MnGe2Se4 [Pnma], neutral vacancy on the Ge sublattice, Ge-rich limit | r²SCAN | formation energy E_f: 0.86 eV
HgZrS2 [P2/m] | r2SCAN+rVV10 | enthalpy of formation: -1.30 eV per atom
Ti3RuAl3Sn2 [P-62m] | GGA-PBEsol | bulk modulus K: 108 GPa
Gd2Sc2Tl2O [I4/mmm] | r²SCAN | absolute value of eQV_zz/h at the scandium nucleus: 8.69 MHz | maximum scandium nuclear quadrupole resonance (NQR) frequency: 1.83 MHz | Vzz at the Tl nucleus: 0.75 ×10²¹ V/m² | asymmetry parameter of the electric field gradient at Tl: 0.33 | Vzz at the O nucleus: 1.67 ×10²¹ V/m² | asymmetry parameter of the electric field gradient at O: 0.02
Re2Al [I4/mmm], (110) face | r²SCAN | specific surface energy: 2.83 J/m²
ZrHfCrC [P-6m2] | SevenNet-l3i5 (machine-learned potential) | Hill-averaged shear modulus GH: 37.41 GPa | Young's modulus (Voigt–Reuss–Hill average): 102.9 GPa | C11: 205.6 GPa | C12: 103.2 GPa | C13: 115.1 GPa | C33: 160.7 GPa
tetragonal rutile SnO2, +1.5% equibiaxial strain in (100) | r²SCAN | electron effective mass m*: 0.20 m_e; vs measured: unstrained SnO2 (P42/mnm): electron mass 0.3 m_e (density-of-states)
SrGe(AsO4)2 [C2/m] | r²SCAN | energy above the ground-state hull: 28 meV per atom | cohesive energy (E_coh): 4.72 eV per atom | ρ_calc: 4.62 g/cm^3
tetragonal AgInS2(101) with a 4H-CdBr2(0001) [4H polytype] overlayer | r2SCAN+rVV10 with HSE06 band edges | valence band lineup (CdBr2 measured from AgInS2): -1.74 eV | conduction band lineup (CdBr2 measured from AgInS2): 0.69 eV
TiPtCuGa [F-43m] | r²SCAN | N(EF) with SOC: 0.29 per eV per atom
C10HgMn2O10 [P-1], +1.5% equibiaxial strain in (010) | HSE | computed lowest direct bandgap: 3.739 eV
Ta3Al3C [Fd-3m] | r2SCAN, quasi-harmonic to first order | mean linear thermal expansion coefficient at 300 K from r2SCAN: 7.1 ppm/K | average linear thermal expansion coefficient from 300 to 1000 K calculated with r2SCAN: 8.0 ppm/K | average Grüneisen parameter at 300 K (r2SCAN): 1.76 | (∂P/∂T)_V at 300 K (r2SCAN): 4.26 MPa/K
InAl3N4 [R3m], (11-20) face, slab thickness = 4.8 Å | HSE | computed energy gap: 2.01 eV
Cu2Hg2Be3SiTe8 [C2], H interstitial | r2SCAN, against HSE06's band edges | donor transition level below the conduction band minimum: 0.49 eV | acceptor level above the VBM: 0.16 eV | energy separation between the deepest defect level and the nearest band edge: 0.16 eV | E_f(H_i⁺, EF = E_VBM): 1.37 eV
Rb2FeTe2 [Ibam] | r2SCAN+rVV10 | electron effective mass m*: 13.00 m_e
CrAuSe4 [P2/m], uud state | r²SCAN | computed energy gap: 0.00 eV
NaSO2 [P2/c] | r²SCAN | shortest S–O distance: 1.51 Å | shortest Na–O distance: 2.33 Å
MgNb2O6 [Pbcn], neutral Mg vacancy, Mg-rich | r²SCAN | formation energy E_f: 9.86 eV
amorphous Ge12Sb11Te72Se5 | r2SCAN with HSE06's shift (remark: a learned potential made the glass; this method failed a lab check: Tauc gap, between like materials) | computed Eg (Tauc): 0.552 eV
CaScAsO [Pmma] | r2SCAN shifted to the HSE06 gap | static refractive index n(0): 3.35 | optical permittivity ε_opt: 11.2 | index of refraction n for 589 nm light: 2.87 | Δn(λ → ∞): 1.795 | optical birefringence at 589 nm: 0.928 | absorption threshold for vertical transitions at α = 1 μm⁻¹: 0.60 eV
Ba3SbO6 [P21/c] | HSE | computed min. direct gap: 0.32 eV
LaY3Co8P8 [P4/mmm] | r²SCAN (remark: metallic, and in good metals electrons carry most of the heat) | ratio of bulk to shear moduli (K/G): 1.49 | longitudinal elastic wave velocity (vl): 6.43 km s⁻¹ | transverse acoustic velocity: 3.83 km s⁻¹ | average speed of sound: 4.24 km s⁻¹ | ΘD: 520 K | κ_min: 1.3 W/(m K)
HfZrO4 [Pc], defect pair of a vacancy on the O sublattice and a vacancy on the Zr sublattice, alloy in an ordered configuration | HSE (remark: v_O–v_Zr(-6) may not be converged; v_Zr can rearrange into a lower defect) | binding energy (positive means attraction) for (V_O–V_Zr)′′′′′′ formed from V_O′′ + V_Zr′′′′: -0.49 eV
NiV9O15 [P-1] | r2SCAN+U | magnetic moment per atom: 0.60 Bohr magnetons per atom